DFT results

Li3V5O8 (P1)
functional: r2SCAN+U
net magnetic moment: 0.12 μB/atom